Simulation summary

When FeCoSi [P63/mmc] is calculated with r²SCAN, the total spin moment is 3.26 μB/formula unit.
We ran r²SCAN on Ir2ScEr [Fm-3m, No. 225] (remark: 4f moments left out) and found that its magnetic moment is 0.00 μB/formula unit.
When Al2BaTe4 [I422, No. 97] is calculated with r2SCAN+rVV10, the total magnetic moment is 0.00 μB per formula unit.
We ran PBEsol on Co2SmGe2 [I4/mmm, No. 139] (remark: other calculations of this phase find no net moment) and found that its net magnetic moment is 5.83 μB/formula unit.
When PuCuKSe2S [P21/m, No. 11] is calculated with r2SCAN+rVV10, the magnetic moment is 0.00 μB/formula unit.
When W5B4C3 [R3m] is calculated with r²SCAN, the magnetic moment is 0.00 μB per formula unit.
We ran r²SCAN on B19 AuCd [Pmma] and found that its net moment is 0.00 μB/formula unit.
We ran r²SCAN on Sc2FeBeSi [C2/m] and found that its net magnetic moment is 1.51 μB/formula unit.
We ran r2SCAN+rVV10 on CuBaSb [P63/mmc, No. 194] and found that its total magnetic moment is 0.00 μB per formula unit.
When Gd2Re3Os [P63/mmc] is calculated with PBE+U, the magnetic moment per formula unit is 13.99 μB.
When HfNiLa2O6 [R-3, No. 148] is calculated with r2SCAN+rVV10 (remark: not the ground state), the net moment per formula unit is 2.0 μB.
When Mo3Ta [Immm, No. 71] is calculated with r²SCAN, the total magnetic moment is 0.00 μB per formula unit.
When MnHgS2 [P3m1] is calculated with r²SCAN (remark: not the ground state), the magnetic moment is 5.0 μB/formula unit.
When ZrBa3O5 [C2/c, No. 15] is calculated with r²SCAN, the magnetic moment per formula unit is 0.00 μB.
When As2TeO8 [Cc, No. 9] is calculated with r2SCAN+rVV10, the magnetic moment is 0.00 μB per formula unit.
We ran HSE06 on KRb3O2 [R3m, No. 160] and found that its total magnetic moment is 0.00 μB per formula unit.
When NiAs-type BiNi is calculated with PBEsol, the total spin moment per formula unit is 0.00 μB.
When Ag8Ir8O27 [R3m] is calculated with r²SCAN (remark: the magnetic order is undecided), the magnetic moment is 1.53 μB per formula unit.
We ran r2SCAN+rVV10 on Hf11Sc15N27 [P3m1, No. 156] and found that its total magnetic moment per formula unit is 0.00 μB.
When Ag2HfGeO5 [Pnma] is calculated with r²SCAN, the net moment per formula unit is 0.00 μB.
We ran r²SCAN on CeCl2F6 [Cm, No. 8] and found that its total spin moment is 0.00 μB per formula unit.
When Hf4CN2 [C2/c] is calculated with r²SCAN, the total moment μ_tot is 0.00 μB per formula unit.
When IrFeSi [Pnma, No. 62] is calculated with r²SCAN, the net magnetic moment per f.u. is 3.02 μ_B.
We ran r²SCAN on Gd2BaK2O5 [R3m, No. 160] and found that its total moment μ_tot is 0.00 μB per formula unit.